First-principles data

compound, symmetry, theory, result
CdZn2Se3, Cc, DFT (r2SCAN), unit cell volume 589.7 Å³; number of atoms in the cell 24
rock-salt cadmium telluride, -, DFT-PBEsol, unit cell volume (Z = 4) 216.3 Å³
tetragonal In2 N5 Sc3, I4/mmm, DFT-PBEsol, unit cell volume 235.8 Å³; number of atoms in the cell 20
cubic lead fluoride, -, hybrid DFT (HSE06), unit cell volume 211.0 Å³; number of formula units Z 4
monoclinic Br1 Cl7 P2, P21, r2SCAN+D4, unit cell volume 585.2 Å³; number of formula units Z 2
monoclinic Ba1 Bi1 I8 La1, C2, MACE-MPA-0 (machine-learned potential), unit cell volume (Z = 2) 899.2 Å³; volume per atom 40.87 Å³
ScGa2AlO6, R3, DFT (r2SCAN), "unit cell volume (hexagonal axes, Z = 3) 294.1 Å³; volume per atom 9.803 Å³"
cubic Re1 S1 Te1, F-43m, SevenNet-0+D3(BJ) (machine-learned potential), unit cell volume 1017 Å³; number of atoms in the cell 48
CsAlO(TeO3), Pnma, DFT (r2SCAN), unit cell volume 518.6 Å³; number of formula units Z 4
monoclinic Cd1 Ge1 Li2 Se2 Te2, C2, DFT-PBEsol, unit cell volume 440.2 Å³; number of atoms in the cell 16
trigonal Si5 Sn1, P3m1, DFT (LDA), unit cell volume (6 atoms) 130.6 Å³; volume per atom 21.76 Å³
orthorhombic boron nitride, Fmm2, DFT (r2SCAN), unit cell volume 75.36 Å³; number of formula units Z 4
tetragonal Os3 Si3 Sr2, P4/nmm, DFT (r2SCAN), unit cell volume (16 atoms) 332.8 Å³
rhombohedral Ga1 Hf2 N1, R-3m, MACE-MPA-0 (machine-learned potential), "unit cell volume (hexagonal axes, Z = 3) 185.5 Å³"
orthorhombic zirconium monosilicide, Cmmm, DFT-PBEsol, unit cell volume (Z = 2) 69.84 Å³
pseudowollastonite-type barium germanate, C2/c, DFT (r2SCAN), unit cell volume 1098 Å³; number of atoms in the cell 60
orthorhombic Fe1 Ni1 O4 V1, Pnma, r2SCAN+U, unit cell volume (Z = 4) 296.5 Å³
rhombohedral Mg1 O2 Zn1, R-3m, DFT-PBE, unit cell volume (hexagonal axes) 118.7 Å³; number of formula units Z 3
trigonal Al1 La1 N2, P3121, hybrid DFT (HSE06), unit cell volume 174.0 Å³; number of formula units Z 3
triclinic Mo2 N4 Na8 O1 S3, P1, hybrid DFT (HSE06), unit cell volume 346.7 Å³; number of atoms in the cell 18; volume per atom 19.26 Å³
rhombohedral zirconium disulfide, R-3m, vdW-DF3-opt1, "unit cell volume (hexagonal axes, Z = 3) 204.7 Å³"
WO3, Pm-3m, DFT-PBEsol, unit cell volume (Z = 1) 54.85 Å³
δ′-dititanium nitride, I41/amd, BEEF-vdW, unit cell volume 152.8 Å³; number of atoms in the cell 12
cubic perovskite KMnF3, Pm-3m, vdW-DF-cx, unit cell volume (5 atoms) 73.60 Å³